r2SCAN gives Ti3In on amorphous HfO2 (remark: a learned potential made the glass) a work function of the parted electrode of 3.527 eV and a unrelaxed work of separation of 2.952 J/m².